First-principles data

Formula  Space group  Theory  Result
In$_{2}$(HPO$_{3}$)$_{3}$  #176  r2SCAN meta-GGA  mean vibrational wavenumber of the In sublattice 165 cm^-1; mean vibrational wavenumber of the H sublattice 1451 cm^-1; mean vibrational wavenumber of the P sublattice 592 cm^-1; mean vibrational wavenumber of the O sublattice 488 cm^-1
InCrCl$_{6}$  #5  r²SCAN+U+rVV10  mean vibrational wavenumber of the In sublattice 131 cm^-1; mean vibrational wavenumber of the Cr sublattice 248 cm^-1; mean vibrational wavenumber of the Cl sublattice 194 cm^-1
BaY$_{2}$Te$_{4}$  #62  r²SCAN+rVV10  mean vibrational wavenumber of the Ba sublattice 78 cm^-1; mean vibrational wavenumber of the Y sublattice 130 cm^-1; mean vibrational wavenumber of the Te sublattice 96 cm^-1
BaSi4O9  P-6c2  r2SCAN meta-GGA  mean vibrational wavenumber of the Ba sublattice 90 cm^-1; mean vibrational wavenumber of the Si sublattice 578 cm^-1; mean vibrational wavenumber of the O sublattice 541 cm^-1
Zn$_{3}$Al$_{2}$Se$_{6}$  #146  r2SCAN meta-GGA  mean vibrational wavenumber of the Zn sublattice 144 cm^-1; mean vibrational wavenumber of the Al sublattice 309 cm^-1; mean vibrational wavenumber of the Se sublattice 153 cm^-1
Ba$_{3}$Si$_{4}$  #136  r2SCAN meta-GGA  mean vibrational wavenumber of the Ba sublattice 79 cm^-1; mean vibrational wavenumber of the Si sublattice 236 cm^-1
BiCoSeO$_{6}$  #163  r²SCAN+U  mean vibrational wavenumber of the Bi sublattice 92 cm^-1; mean vibrational wavenumber of the Co sublattice 351 cm^-1; mean vibrational wavenumber of the Se sublattice 321 cm^-1; mean vibrational wavenumber of the O sublattice 473 cm^-1
SrNiSn$_{3}$  #107  r2SCAN meta-GGA  mean vibrational wavenumber of the Sr sublattice 96 cm^-1; mean vibrational wavenumber of the Ni sublattice 172 cm^-1; mean vibrational wavenumber of the Sn sublattice 108 cm^-1